At the HSE06 hybrid DFT level, Li₂BeGeS₄ [C222₁] shows a calculated smallest direct gap of 3.92 eV and a calculated E_g^SOC of 3.43 eV.

At the r2SCAN meta-GGA level, Na6LiSc14As7S14 [R-3] shows a density ρ of 3.38 g/cm³, a formation energy with respect to competing phases of 42 meV/atom and an atomisation energy per atom of 4.83 eV/atom.

According to rSCAN, A15 Nb3Sn [Pm-3n] (+1% uniaxial strain along [111]) has a D(E) averaged from about 0.2 eV below to about 0.2 eV above E_F of 1.385 states/eV per atom.

According to r²SCAN with HSE06 band edges, Ni on Ca's site in CaAg2O4 [I41/a] has a number of unpaired electrons (q = +2) of 0.00, a number of unpaired electrons (q = +1) of 1 and a number of unpaired electrons (q = 0) of 2.

At the r2SCAN meta-GGA level, the LaCuMnSe₃(100) surface [P2₁/m] (Se-terminated, with Mn, Se and La beneath) shows a local magnetic moment of the topmost Mn atoms of 4.21 μ_B.

At the r²SCAN+rVV10 with HSE06 band edges level, Bi(0001) on top of PbF₂(111) (fluorite structure) shows a Schottky barrier height for electrons of 2.39 eV.

At the DFT (PBEsol) level, cobalt monoaluminide [R-3m] shows a D(E) averaged from about 0.4 eV below to about 0.4 eV above E_F of 0.501 states/eV per atom, a shear modulus (VRH average) of 124.3 GPa, a VRH-averaged elastic modulus E of 307.5 GPa, an elastic stiffness coefficient c11 of 317.1 GPa, an elastic stiffness coefficient c12 of 132.9 GPa and an elastic stiffness coefficient c44 of 152.0 GPa. Experimentally, Co0.4989Al0.4989 (alloy, B2, Pm-3m) has a Young's modulus of 296 GPa (polycrystal, 298 K, piezoelectric ultrasonic composite oscillator).

At the r2SCAN meta-GGA level, Ba₂EuO₃Br [P4/nmm] shows a saturation magnetisation μ_0M_s of 0.46 T.

At the PET-OMat-S (machine-learned potential) level, La₂Rh₄GaAl₃ [P-4m2] (remark: without LO-TO splitting) shows a maximum zone-center phonon frequency (no LO-TO splitting) of 327 cm⁻¹.

At the r²SCAN+U level, TlMn(PO4)2 [R-3] shows an average volume per atom of 11.8 Å3/atom.

According to r2SCAN meta-GGA, BaCa5 [P4/mmm] has an average volume per atom of 46.6 Å3/atom.

According to r2SCAN meta-GGA, CuU₂Si₂O₁₀(OH)₂·6H₂O [P-1] has an energy offset ΔE to the next same-spin valence band of 0.36 eV and an energy offset to the valence-band maximum of the other spin channel of 0.39 eV.

According to r²SCAN+U, at 300 K with vibrations, Y4Cr2TaSbO14 [C2/m] has an atomic volume at room temperature with phonon contributions (r2SCAN+U) of 12.19 Å3/atom.

According to r²SCAN with HSE06 band edges, interstitial H in half-Heusler VRuSb [F-43m] (in the growth that favours it most) (remark: further charges may be stable) has a defect formation energy at mid-gap of 1.26 eV.

At the r2SCAN meta-GGA level, La3Ir2Cu2Si4 [Immm] shows a ΔE_f of -0.88 eV/atom.

According to r²SCAN+rVV10, La₅Ag₂N₂ [Ima2] has a resistivity × MFP, worst axis of 52.1 ×10⁻¹⁶ Ω m².